C₁₈H₁₄N₄S₃ [C2/c] was studied in r2SCAN+rVV10, where its distance to the next valence band equals 0.24 eV.

Within r2SCAN+rVV10, cubic perovskite CsCaCl3 [Pm-3m] is found to have a distance to the next valence band of 0.00 eV.

RaZrO₃ [Pm3̄m] was studied in r2SCAN meta-GGA, where its distance to the next valence band equals 0.00 eV.

La₄O₄ICl₃ [P4mm] was studied in r2SCAN+rVV10, where its distance to the next valence band equals 0.00 eV.

C₆H₁₂CaN₄O₉S₂ [P1̄] was studied in r2SCAN+rVV10, where its distance to the next valence band equals 0.01 eV.

gallium mononitride was studied in r2SCAN meta-GGA, where its distance to the next valence band equals 0.00 eV.

Within r2SCAN+rVV10, K₃Pb₂PaS₆ [C2/m] is found to have a distance to the next valence band of 0.52 eV.

Rb₂O₂H₂SeCl₄ [Cmc2₁] was studied in r2SCAN meta-GGA, where its distance to the next valence band equals 0.00 eV.

Cs₃Ag(SeO₄)₂ [P3̄m1] was studied in r2SCAN meta-GGA, where its distance to the next valence band equals 0.00 eV.

Within r2SCAN+rVV10, K₃Ba₂PaS₆ [C2/m] is found to have a distance to the next valence band of 0.14 eV.

BNH3F3 [Pbca] was studied in r2SCAN+rVV10, where its distance to the next valence band equals 0.00 eV.

C₁₀H₉Cl₂NO₃ [P1̄] was studied in r2SCAN+rVV10, where its distance to the next valence band equals 0.00 eV.

Within r2SCAN meta-GGA, stannite copper magnesium tin sulfide is found to have a distance to the next valence band of 0.00 eV.

Rb₇K₅O₆ [Amm2] was studied in r2SCAN+rVV10, where its distance to the next valence band equals 0.00 eV.

ordered Bi₂Se₂.₅S₀.₅ [C2/m] was studied in r2SCAN+rVV10, where its distance to the next valence band equals 0.00 eV.

CsAuAl₂Br₈ [R3̄] was studied in r2SCAN+rVV10, where its distance to the next valence band equals 0.01 eV.